DFT results

1. La2Zr2O7 (Fd-3m), N substituting for O (next to 4 La), 1 in 28: SevenNet-l3i5 (machine-learned potential) ΔE_sub 5.1 eV
2. Ti3WAl8 (No. 38), Zr_Ti (site 2 of 3), sublattice concentration 1/9: DFT-PBE (remark: doubtful: it includes the strain energy of another functional's geometry) ΔE_sub -0.1 eV
3. Ta3CN2 (No. 8), Ti_Ta (6-fold site), sublattice concentration 1/18: DFT-PBE ΔE_sub -0.1 eV
4. GeSiO4 (Cmmm), B substituting for Si, 1 in 4: DFT-PBE (remark: doubtful) ΔE_sub 4.8 eV
5. Sr2TiTaO6 (No. 123), Sn_Ti, sublattice concentration 1/4: DFT-r2SCAN ΔE_sub 5.7 eV
6. ordered Si0.875Ge0.125 (No. 215), As_Ge, sublattice concentration 1/4: PW91 ΔE_sub 0.4 eV
7. ordered SnSe0.5Te0.5 (No. 166), In_Sn, sublattice concentration 1/14: DFT-PBE ΔE_sub 0.2 eV
8. GeSSe (No. 156), I_S, sublattice concentration 1/9: PBE+D3(BJ) ΔE_sub -0.2 eV
9. HfNi2Si2 (No. 139), Sb_Si, sublattice concentration 1/10: SevenNet-0 (machine-learned potential) ΔE_sub 1.7 eV
10. Ba2SrSn3O9 (No. 164), N_O (4-fold site), sublattice concentration 1/18: DFT-r2SCAN ΔE_sub 5.1 eV
11. AlBNP (No. 156), Sn_Al, sublattice concentration 1/9: PBE+D3(BJ) ΔE_sub 2.5 eV
12. GeSi3C3Sn (P3m1), Pb substituting for Ge, 1 in 4: TPSS (remark: doubtful: it includes the strain energy of another functional's geometry) ΔE_sub 1.2 eV
13. SnCSi6 (R3m), Bi substituting for Sn, 1 in 4: optB86b-vdW (remark: doubtful: it includes the strain energy of another functional's geometry) ΔE_sub 0.9 eV
14. IrPtSi2 (No. 11), In_Si (6-fold site), sublattice concentration 1/16: SevenNet-0 (machine-learned potential) ΔE_sub 0.7 eV